DFT results

compound  symmetry  system  functional  result
orthorhombic Fe5Co (131)  #65  -  r2SCAN  specific surface energy 2.60 J m-2
monoclinic ReOF4 (100)  #15  outermost layer 2 F, subsurface OF  r2SCAN+rVV10  directionally averaged tensile surface stress 0.1 N/m
rhombohedral ordered Sn0.6Si0.3Ge0.1  #160  uniaxially strained by +1% along [11-20], zero transverse strain  MACE-MPA-0 (machine-learned potential)  lowest ω_opt(Γ) (< 0 if imaginary) 24.99 cm-1
Tl2ZrI4Br2  C2/m  -  r2SCAN+rVV10  ΔE_hull 15 meV per atom; cohesive energy 3.23 eV per atom; volumetric mass density 5.88 g/cm³; formation energy per atom including spin-orbit coupling -1.022 eV per atom